Calculations on rhombohedral Al2InGa3PAs5 in R3, No. 146 with DFT-r2SCAN yield a cell volume V (hexagonal axes) of 836.0 Å³ and a number of atoms in the cell of 36.
With DFT-r2SCAN, we obtain for PbF3 in R-3 a cell volume V (hexagonal axes) of 437.3 Å³ and a number of formula units Z of 6.
With WC, we obtain for tetragonal TaSi2 in P4/nmm, No. 129 a cell volume V (6 atoms) of 91.76 Å³ and a volume per atom of 15.29 Å³.
Calculations on monoclinic Na2US3 in C2/m, No. 12 with MACE-MPA-0+D3(BJ) (machine-learned potential) yield a cell volume V (Z = 4) of 524.7 Å³.
Calculations on orthorhombic ordered GaP0.25As0.75 in Pmm2, No. 25 with DFT-PBE yield a cell volume V (8 atoms) of 186.2 Å³.
Calculations on ReIr5 in Cmmm with MACE-MPA-0 (machine-learned potential) yield a cell volume V of 173.9 Å³ and a number of atoms in the cell of 12.
With HISS, we obtain for Ti2PtAl3 in R-3m a cell volume V (hexagonal axes, 18 atoms) of 276.4 Å³.
With DFT-r2SCAN, we obtain for RhPtAu2 in P4mm a cell volume V (4 atoms) of 64.36 Å³.